First-principles data

Crystal, System, Functional, "Highest power factor over relaxation time (with a coefficient of at least 100 microvolt per K, 600 K) [×10¹⁰ W/(m K² s)]"
m-GaTe, electron carriers, HSE06 + SOC, 34